Calculated properties

crystal; theory; remark; result
niobium dihydride/boron phosphide (110); r²SCAN with HSE06 band edges; this method failed its lab check; "electron barrier 1.26 eV; hole barrier 0.69 eV"
Zr3Ga2/O-terminated diamond(110); r²SCAN with HSE06 band edges; this method failed its lab check; "electron barrier 3.04 eV; hole barrier 2.25 eV"
HfRh3 on Si(001); r²SCAN with HSE06 band edges; this method failed its lab check; "electron barrier 0.60 eV; hole barrier 0.52 eV"
scandium/Ga2AsSb(001); r²SCAN with HSE06 band edges; "this method failed a lab check: a barrier's change between two contacts on one III–V crystal; this method failed a lab check: a barrier's change between two nitrides or other such compounds on Si or Ge"; "electron barrier -0.17 eV; hole barrier 0.58 eV"
Ru2Si/silicon(111), with interfacial Sn; r²SCAN with HSE06 band edges; this method failed its lab check; "electron barrier 0.60 eV; hole barrier 0.52 eV"
Ni3Sn4/silicon(111); r²SCAN with HSE06 band edges; this method failed its lab check; "electron barrier 0.56 eV; hole barrier 0.55 eV"
YPt3(100) on a cobalt aluminate (100) substrate; r²SCAN+rVV10 with HSE06 band edges; this method failed a lab check: a barrier's change between two metals on one substrate; "electron barrier 3.10 eV; hole barrier 1.99 eV"
scandium diboride (10-11) on a strontium titanate (110) substrate; r²SCAN+rVV10 with HSE06 band edges; this method failed a lab check: a barrier's change between two metals on one substrate; "electron barrier 0.0957 eV; hole barrier 3.24 eV"
LaGa2 on Si(111); r²SCAN with HSE06 band edges; this method failed its lab check; "electron barrier 0.30 eV; hole barrier 0.82 eV"
Ta on AlP(001); r²SCAN with HSE06 band edges; "this method failed a lab check: a barrier's change between two contacts on one III–V crystal; this method failed a lab check: a barrier's change between two nitrides or other such compounds on Si or Ge"; "electron barrier 0.728 eV; hole barrier 1.53 eV"
tantalum/α-Ga2O3(11-20); r²SCAN with HSE06 band edges; this method failed its lab check; "electron barrier 0.47 eV; hole barrier 4.15 eV"
monolayer MoSi2N4 on TaN(110); r²SCAN+rVV10 with HSE06 band edges; this method failed a lab check: a barrier's change between two contacts, against spectra; "electron barrier -0.0146 eV; hole barrier 2.39 eV"
I4/mcm V5Si3(101) on P63mc AlN(10-10); r²SCAN+rVV10 with HSE06 band edges; this method failed a lab check: a barrier's change between two metals on one substrate; "electron barrier 2.66 eV; hole barrier 2.98 eV"
IrGe on Si(111); r²SCAN with HSE06 band edges; -; "electron barrier 0.690 eV; hole barrier 0.429 eV"
IrSn/3C-SiC(001); r²SCAN with HSE06 band edges; this method failed its lab check; "electron barrier 0.94 eV; hole barrier 1.28 eV"
gold(111) on a scandium tantalate (110) substrate, coincidence cell 2; r²SCAN+rVV10 with HSE06 band edges; this method failed a lab check: a barrier's change between two metals on one substrate; "electron barrier 2.43 eV; hole barrier 3.36 eV"
tungsten diboride/AlGaN2(10-10); r²SCAN with HSE06 band edges; this method failed its lab check; "electron barrier 1.49 eV; hole barrier 2.69 eV"
niobium triselenide (001) on a scandium(III) telluride (001) substrate; r²SCAN+rVV10 with HSE06 band edges; this method failed a lab check: a barrier's change between two metals on one substrate; "electron barrier 0.312 eV; hole barrier 0.0162 eV"
monolayer PtSe2 on graphite; r²SCAN+rVV10 with HSE06 band edges; this method failed a lab check: a barrier's change between two contacts, against spectra; "electron barrier 0.511 eV; hole barrier 1.23 eV"
rhodium(100)–single-layer tungsten diselenide interface; r²SCAN+rVV10 with HSE06 band edges; this method failed a lab check: a barrier's change between two contacts, against spectra; "electron barrier 0.951 eV; hole barrier 0.798 eV"
neodymium monoselenide (100) on a cubic lead titanate (100) substrate; r²SCAN+rVV10 with HSE06 band edges; "this method failed a lab check: a barrier's change between two metals on one substrate; 4f levels left out"; "electron barrier -0.0390 eV; hole barrier 2.75 eV"
yttrium monosilicide (111) on a cadmium telluride (110) substrate; r²SCAN+rVV10 with HSE06 band edges; this method failed a lab check: a barrier's change between two metals on one substrate; "electron barrier 0.24 eV; hole barrier 1.05 eV"
NbIr(100) on a zinc gallate (100) substrate; r²SCAN+rVV10 with HSE06 band edges; this method failed a lab check: a barrier's change between two metals on one substrate; "electron barrier 0.83 eV; hole barrier 3.59 eV"
Ga0.8Ho0.2O1.5/gallium nitride interface; r²SCAN with hybrid band edges; "a learned potential made the glass; this method failed a lab check: barrier for electrons; 4f levels left out"; electron barrier 0.609 eV